Computed values

When NaV5Se8 (Cm, no. 8) is calculated with r²SCAN, the formation energy is -1.03 eV per atom.

When trirutile CoSb2O6 is calculated with r²SCAN, the formation energy is -1.52 eV per atom.

We ran r2SCAN+rVV10 on KTl2InCl6 (R-3, no. 148) and found that its formation energy is -1.55 eV per atom.

We ran r²SCAN on La8CoIrPd2 (P2/m) and found that its formation energy is -0.40 eV per atom.

When K2NaV3F12 (R-3, no. 148) is calculated with r2SCAN+U, the formation energy is -3.17 eV per atom.

When Ca2(O2)F2 (C2/m, no. 12) is calculated with r2SCAN+rVV10, the formation energy is -3.26 eV per atom.

When Cs3Rb3CaCl8 (R-3m, no. 166) is calculated with r2SCAN+rVV10, the formation energy is -2.39 eV per atom.

When Sc2Hf3TiN6 (C2/m, no. 12) is calculated with r²SCAN, the formation energy is -2.03 eV per atom.

When HfFe2P2 (P21/m) is calculated with r²SCAN, the formation energy is -0.67 eV per atom.

We ran PBEsol on TaMoCu3Ni3 (P-6m2, no. 187) (superlattice with 1/1 periodicity) and found that its formation energy is 0.08 eV per atom.

We ran r²SCAN on ordered Hf1.5Zr0.5N (Pm, no. 6) and found that its formation energy is -1.36 eV per atom.

We ran LDA on LiLaScCd (F-43m, no. 216) and found that its formation energy is -0.06 eV per atom.

When Sc2ZrIn (I-4m2, no. 119) is calculated with r²SCAN, the formation energy is -0.30 eV per atom.

When CdGaAsS (R3m) is calculated with HSE06, the formation energy is -0.60 eV per atom.

We ran r²SCAN on Cu2Au4Zn3 (C2/m, no. 12) and found that its formation energy is -0.16 eV per atom.

When Hf2CoSn (P2_1/m, no. 11) is calculated with HSE06 (remark: doubtful: it includes the strain energy of another functional's geometry), the formation energy is -0.25 eV per atom.